## Au2AgInSn4 [P2/m]
PET-OMat-S (machine-learned potential) results
unit-cell volume (Z = 1): 206.8 Å³

## CuPt₂Ta [#59]
r2SCAN results
volume of the conventional unit cell: 118.4 Å³
number of formula units Z: 2